Simulation summary

Compound  Space group  Case  Functional  Remark  Result
SrGeWO6  P312  -  r²SCAN  -  C11 250 GPa; C12 124 GPa; C13 57.8 GPa; C33 117 GPa; C44 40.7 GPa; C15 -21.3 GPa
Cc Cu2SnS3(010) on Fd-3m Ca2Nb2O7(110)  -  -  r2SCAN+rVV10 with HSE06 band edges  -  VBM of Cu2SnS3 relative to Ca2Nb2O7 0.91 eV; CBM of Cu2SnS3 relative to Ca2Nb2O7 -1.41 eV
monoclinic HgN2F2  C2/m  -  r2SCAN+rVV10  -  hole DOS mass mdh 6.1 m_e; NV (300 K) 3.7e+20 per cm³; energy separation between the two highest valence bands 0.01 eV
hexagonal LaPt2Au3  P6/mmm  -  r²SCAN  -  V/N 20.0 Å³/atom
trigonal Ba2Cd2O2TeS  P3m1  -  HSE  -  theoretical electronic band gap 1.53 eV
orthorhombic Co3In2Ge  Cmmm  -  HSE  -  lowest zone-center optical phonon frequency (negative if imaginary) 79.39 cm-1
orthorhombic Ca3Ni2O7  Cmc21  -  HSE  -  theoretical electronic band gap 0.40 eV
Ca3Ag7Zn4  C2/m  -  r²SCAN  metallic, and in good metals electrons carry most of the heat  bulk-to-shear modulus ratio 3.04; longitudinal sound velocity vL 3.78 km s⁻¹; transverse elastic wave velocity vt 1.81 km s⁻¹; mean sound speed 2.03 km s⁻¹; Debye temperature TD 223 K; minimum lattice contribution to the thermal conductivity 0.56 W/m·K
tetragonal Cd4BeS5  I-4  Be(i)  HSE  further charges may be stable  charge-state transition level (1+/2+) referenced to the VBM 2.47 eV; charge-state transition level (1+/2+) under the CBM 0.13 eV; charge-state transition level (0/1+) referenced to the VBM 2.56 eV; charge-state transition level (0/1+) under the CBM 0.03 eV
tetragonal ordered Zr4.5Ti0.5In  P4/mmm  -  r²SCAN  -  number of electrons in occupied 4d states per Zr atom 3.1; normalized first moment of the occupied Zr 4d projected density of states about EF -1.42 eV; number of electrons in occupied 3d states per Ti atom 2.7; normalized first moment of the occupied Ti 3d projected density of states about EF -1.14 eV; number of electrons in occupied 5s states per In atom 1.1; normalized first moment of the occupied In 5s projected density of states about EF -6.28 eV
CrB (010) on MoSe2 (0001)  -  -  r2SCAN+rVV10  this method failed a lab check: work of separation  separation work 1.75 J/m2
triclinic Ba8Al10O5(BO3)12  P-1  O(i)  r2SCAN with HSE06 band edges  -  zero-phonon line energy E_ZPL for capture of a hole by the defect with charge -2 3.27 eV; relaxation energy for hole capture in charge state -2 1.32 eV; avg. phonon energy (h⁺ capture at q = -2) 50 meV; lower-bound estimate of the Huang–Rhys parameter S for hole trapping in charge state -2 26.3; classical hole capture barrier from the configuration coordinate diagram (initial charge -2) 0.72 eV; PL peak position for radiative hole capture by the -2 charge state 1.95 eV
orthorhombic Y2RhPtAl4  Amm2  -  r²SCAN  -  DOS at the Fermi level (SOC included) 0.56 per eV per atom; SOC-corrected cohesive energy 5.09 eV atom⁻¹
(11-20)-oriented rhombohedral aluminum trifluoride surface  -  -  r²SCAN  -  surface energy per unit area 1.12 J/m2
monoclinic Ba2CaSiO  C2/m  -  PET-OMAD-S (machine-learned potential)  -  GH 27.21 GPa; E_VRH 67.25 GPa; maximum zone-centre vibrational frequency of the computational cell 332.0 cm-1; formation energy referenced to the Imma phases of Ca3SiO and Ba3SiO 51.01 meV per atom; Poisson's ratio (Voigt–Reuss–Hill average) 0.236; polycrystalline P-wave velocity 4.199 km s⁻¹
KMgAsO4·6H2O  Pmn21  electrons  HSE06 + SOC  -  S (600 K, doping 1e+18 cm⁻³) -499 uV/K; S (600 K, doping 1e+19 cm⁻³) -304 uV/K; S (600 K, doping 1e+20 cm⁻³) -128 uV/K
monoclinic ordered Mg0.8Zn0.2O  C2/m  Al(Zn), in the growth that favours it most  r2SCAN with HSE06 band edges  -  defect formation enthalpy with the Fermi energy at midgap -0.03 eV
monoclinic lanthanum pentaphosphide (LaP5)  P21/m  at 600 K  r²SCAN  -  median mean free path of heat carriers 8.9 nm; median speed of heat-carrying phonons 2.4 km s⁻¹; thermal-conductivity-weighted median phonon lifetime 3.4 ps
orthorhombic InP5  Pmc21  -  r2SCAN+rVV10  -  average volume of indium atoms by Bader partitioning 25.1 Å3; average volume of phosphorus atoms by Bader partitioning 20.5 Å3
monoclinic Ga3AsS3  Cm  -  r²SCAN  signs depend on the cell's orientation  SHG coefficient d11 35.2 pm/V; SHG coefficient d32 -15.8 pm/V; SHG coefficient d13 -15.2 pm/V; SHG coefficient d31 14.2 pm/V; SHG coefficient d33 12.5 pm/V; SHG coefficient d12 2.19 pm/V
orthorhombic strontium titanium oxide (SrTiO3)  Imma  Ni(Ti)  HSE  further charges may be stable; By its imaginary polar vibration the perfect crystal would distort at 0 K, and these numbers are for the undistorted form  charge-state transition level (2-/0) referenced to the VBM 0.85 eV; charge-state transition level (2-/0) under the CBM 2.53 eV
Sc6Si2SeS3  C2/m  -  r²SCAN  -  absorptive part ε2 of the interband dielectric function averaged from 800 to 2500 nm 12
monoclinic Cu2ZrTeSe2  C2/m  -  HSE06 + SOC  -  undoped conductivity-to-relaxation-time ratio in the third most conductive principal direction at 300 K 8.6e-06 ×10¹⁸ per Ω m s; undoped conductivity-to-relaxation-time ratio in the third most conductive principal direction at 600 K 0.0052 ×10¹⁸ per Ω m s; undoped conductivity-to-relaxation-time ratio in the third most conductive principal direction at 900 K 0.051 ×10¹⁸ per Ω m s
hexagonal La3BeCrS7  P63  -  r2SCAN shifted to the HSE06 gap  -  theoretical absorption edge offset above Eg 0.08 eV; lowest photon energy with direct absorption coefficient α_dir ≥ 10 μm⁻¹ 3.08 eV; α at 589 nm (direct transitions only) 0.00 per μm; theoretical maximum power conversion efficiency of a 0.5 μm thick solar cell from direct absorption 17.1 %